Computed values

amorphous Hf65Zr35 oxide was studied in r2SCAN+rVV10 (remark: a learned potential made the glass), where its mass density equals 7.969 g/cc, its Young's modulus of elasticity equals 140.529 GPa, its average coordination number of the cations equals 6.315, its mean bond length equals 2.110 angstrom and its formation energy equals -3.691 eV per atom.
amorphous AlSiHfZrOx (Al:Si:Hf:Zr = 39:31:21:9) was studied in r2SCAN+rVV10 (remark: a learned potential made the glass), where its mass density equals 4.59 g/cc.
Experimentally, TiO2 (tetragonal) has a density of 4.27 g/cm³. Within r2SCAN+U+rVV10, titanium dioxide (TiO2) (Pmmn) is found to have a ρ of 4.03 g/cc.
Within GGA-PBEsol, TeSe (P63/mmc) is found to have a ρ of 6.881 g/cc, an average distance from each atom to its closest neighbor of 2.979 angstrom, a cell length a of 3.752 angstrom, a cell parameter along the c axis of 8.179 angstrom and a minimum distance from Te to any other atom of 2.979 angstrom.
Within r2SCAN+U, Mg7Mn5O16V4 (R3m) is found to have a ρ of 4.69 g/cc and an E_hull (compound itself excluded from the hull) of 45 meV per atom.
Within r²SCAN, C3CrY3 (Cmcm) is found to have a ρ of 5.18 g/cc, an E_hull (compound itself excluded from the hull) of -13 meV per atom, an E_coh per atom of 5.95 eV per atom and a DOS at the Fermi level of 0.32 per eV per atom.
Measurements on Al2B2Na2O7 (P-31c) find a density of 2.532 g/cm³ (trigonal, powder, calculated from X-ray cell, X-ray Rietveld refinement). Within r²SCAN, Al2B2Na2O7 (P-31c) is found to have a ρ of 2.53 g/cc.
Within r²SCAN, AlIn2O4 (P-1) is found to have a ρ of 6.02 g/cc, an E_hull (compound itself excluded from the hull) of 99 meV per atom and an E_coh per atom of 5.01 eV per atom.